With r2SCAN+rVV10, we obtain for Te substituting for Ca in CaWO4 [I41/a] (1 in 8) a substitution energy of 9.57 eV.
Calculations on AuInS2 [#84] with MGGAC (remark: doubtful) yield a hole mass (harmonic mean over directions) of 1.592 m_e.
Calculations on a neutral Ge vacancy defect in ordered BeGe0.5Si0.5P2 [#82] (Ge-rich limit) with r2SCAN (remark: ends as P on Ge's site beside a vacancy of P) yield a change of net moment of 0.0 μB.
Calculations on Hf3Zr3CN [#143] (1:1 superlattice) with MS-B86bl (remark: doubtful: it includes the strain energy of another functional's geometry) yield a formation energy of -0.67 eV/atom.